At the r2SCAN with spin–orbit coupling level, Rb₂ZrH₆ (space group Ama2, #40) shows a VB spin splitting of 0.00 meV, a SOC-induced conduction-band spin splitting of 0.00 meV and a CB spin-splitting coefficient α of 0.07 eV Å.